Simulation summary

When ThBiPo in P4/nmm is calculated with r2SCAN+rVV10, the unit cell volume (Z = 2) is 195.1 Å³.
When Y2ScAlO6 in P21/c is calculated with r²SCAN, the unit cell volume is 224.2 Å³ and the number of atoms in the cell is 20.
When Pd5Hg in C2/m is calculated with r²SCAN, the unit cell volume (12 atoms) is 188.6 Å³.
We ran HSE on NiAgAl4 in P4/mmm and found that its unit cell volume (Z = 1) is 101.1 Å³.
When Cs3H2F in Immm is calculated with GGA-PBEsol, the unit cell volume (Z = 2) is 345.9 Å³ and the volume per atom is 28.83 Å³.
When YCuSnS3 in Ama2 is calculated with CAM-B3LYP, the unit cell volume (Z = 4) is 554.0 Å³.
When HfZr7 in Immm is calculated with r²SCAN, the unit cell volume is 369.4 Å³ and the number of formula units Z is 2.
We ran PET-OMAD-S (machine-learned potential) on Pb3Zn2SeTe4 in R3m and found that its unit cell volume (hexagonal axes, 30 atoms) is 834.1 Å³ and its volume per atom is 27.80 Å³.
We ran r2SCAN+rVV10 on Ba4Zn6As6O in P-4m2 and found that its unit cell volume (17 atoms) is 389.0 Å³.
We ran LDA on Li2AuGa in F-43m and found that its unit cell volume is 225.4 Å³ and its number of atoms in the cell is 16.
We ran SCAN on TiS2 (titanium disulfide) in P4_2/mnm and found that its unit cell volume (Z = 2) is 117.5 Å³.
When Ag16SnGe7O24 in P1 is calculated with HSE, the unit cell volume is 715.7 Å³ and the number of formula units Z is 1.